Simulation summary

When BaLa2Sc2Ru2As2O5 in I4/mmm is calculated with anisotropic Eliashberg theory in r2SCAN, the anisotropic Migdal–Eliashberg critical temperature T_c calculated with r²SCAN is 4.1 K.